Calculated properties

Formula	Symmetry	Method	Remark	Magnetic moment [μB per formula unit]
orthorhombic O₃₂Sn₁₅Ti	Fmmm, No. 69	B3LYP	-	0.00
orthorhombic CeCrO₆Os	Pna2₁, No. 33	r2SCAN+U	-	0.00
orthorhombic RhSbTm	Pnma, No. 62	DFT-r2SCAN	4f moments left out	0.00
Cu2O	Pn-3m	DFT-HSE06	-	0.00
monoclinic BiLiO₂	C2/c, No. 15	r2SCANh	-	0.00
monoclinic Co₂NiPd₆	C2/m, No. 12	DFT-r2SCAN	-	7.07
Ti2Ru	P-3m1	r2SCAN+rVV10	another spin order may be lower	1.24
Ba2RuTlO6	Fm-3m	DFT (LDA)	not the ground state	2.87
NaAlSe2	I4/mcm	DFT-r2SCAN	-	0.00
tetragonal FeLaPtSn₂	I4̄m2, No. 119	RPBE	another spin order may be lower	2.71
Cr2S3	R-3c	r2SCAN+rVV10	-	6.0
triclinic Fe₃Li₅O₁₀Ti₂	P1, No. 1	r2SCAN+U	-	0.00
rhombohedral AsCuGeTe	R3m, No. 160	DFT-HSE06	-	0.00
tetragonal Au₄Ta₃	I4/mmm, No. 139	DFT-r2SCAN	-	0.00
tetragonal HO₂PbV	P4/mmm, No. 123	DFT-PBEsol	-	0.00
trigonal CaI₆MgV	P312, No. 149	rev-vdW-DF2	another spin order may be lower	3.00
tetragonal CCoFe₂Sc	P4/mmm, No. 123	DFT-r2SCAN	doubtful: two programs disagree under PBEsol	5.30
tetragonal Be₂Si₂Y	I4/mmm, No. 139	DFT-r2SCAN	-	0.00
orthorhombic B₅ReScW₃	Cmcm, No. 63	DFT-r2SCAN	-	0.00
monoclinic CoI₂	C2/m, No. 12	vdW-DF-C09	-	0.43
orthorhombic Ag₂F₂HgS	Cmcm, No. 63	DFT-r2SCAN	-	0.00
YZn5	P6/mmm	DFT-r2SCAN	-	0.00
orthorhombic Hf₃NRh	Cmcm, No. 63	DFT-r2SCAN	-	0.00
Ca2VO3	P-3m1	r2SCAN+U	-	0.00